Calculated properties

## hexagonal LaPt$_{5}$ in P6/mmm
PBEsol + spin-orbit coupling results
superconducting T$_{c}$ for a Coulomb pseudopotential of 0.10: 0.65 K
superconducting T$_{c}$ for a Coulomb pseudopotential of 0.16: 0.12 K

## CrB-type calcium monosilicide
DFT (r2SCAN) results
superconducting T$_{c}$ for a Coulomb pseudopotential of 0.10: 0.00 K
superconducting T$_{c}$ for a Coulomb pseudopotential of 0.16: 0.00 K

## orthorhombic La$_{2}$Rh$_{3}$Si$_{5}$ in Ibam
DFT (r2SCAN) results
superconducting T$_{c}$ for a Coulomb pseudopotential of 0.10: 4.9 K
superconducting T$_{c}$ for a Coulomb pseudopotential of 0.16: 2.3 K

## B2 IrGa
PBEsol + spin-orbit coupling results
superconducting T$_{c}$ for a Coulomb pseudopotential of 0.10: 0.00 K
superconducting T$_{c}$ for a Coulomb pseudopotential of 0.16: 0.00 K